Computed values

- monoclinic bismuth nickel titanium oxide (Bi$_2$NiTiO$_6$) (P2$_1$/c): r2SCAN+U unit cell volume 239.8 Å³, number of atoms in the cell 20
- cubic Y-Pb compound YPb$_3$ (Pm-3m): PET-MAD-S 1.6 (machine-learned potential) conventional cell volume (4 atoms) 115.2 Å³, volume per atom 28.79 Å³
- orthorhombic Nd-Ir-Cd compound NdIr$_2$Cd (Pmma): r2SCAN meta-GGA cell volume 167.4 Å³, number of atoms in the cell 8
- Y6Bi17IrO36 (P1): r2SCAN meta-GGA cell volume (60 atoms) 1030 Å³
- hafnium zirconium oxide (HfZrO$_4$) (Cmmm): HSE06 hybrid DFT cell volume V (12 atoms) 150.9 Å³
- Y2Cr3O12 (P-1): r2SCAN meta-GGA unit cell volume 437.2 Å³, number of formula units Z 2
- orthorhombic Ta-Co-Ru compound TaCoRu (Imma): DFT (PBEsol) cell volume V (12 atoms) 164.0 Å³
- Sr3HgF8 (Pm-3m): r2SCAN meta-GGA unit-cell volume 189.0 Å³, number of formula units Z 1
- monoclinic zirconium titanium fluoride (ZrTiF$_4$) (Pm): vdW-DF3-opt2 unit-cell volume 76.00 Å³, number of atoms in the cell 6
- Au4ZrO4 (P1): r2SCAN meta-GGA conventional cell volume 1038 Å³, number of formula units Z 8
- tetragonal Sr-Hf-Bi compound SrHfBi$_6$ (P4/mmm): DFT-LDA conventional cell volume 230.9 Å³, number of atoms in the cell 8, volume per atom 28.87 Å³
- PtBi4 (P4/nbm): MACE-MPA-0 (machine-learned potential) cell volume 290.0 Å³, number of atoms in the cell 10